Calculated properties

Q: What does r2SCAN give for GaSnIrS2 [Cm]?
A: The C11 is 206 GPa, the C12 is 60.1 GPa, the C13 is 72.5 GPa, the C22 is 171 GPa, the C23 is 69.6 GPa and the C33 is 153 GPa.

Task: estimate the r2SCAN result for marcasite LiO2 [Pnnm].
Answer: bulk-to-shear modulus ratio 1.41, speed of sound (longitudinal) 6.61 km s⁻¹, transverse elastic wave velocity v_t 3.99 km s⁻¹, average sound velocity 4.41 km s⁻¹, characteristic Debye temperature Θ 632 K and lower limit of lattice thermal conductivity 1.9 W/mK

Task: estimate the r²SCAN and r²SCAN+rVV10 result for Mo2Se3S [P-6m2].
Answer: static k value 13.0

Q: What does r2SCAN give for InSn3 [P-6m2]?
A: The atomic volume is 26.8 A^3/atom.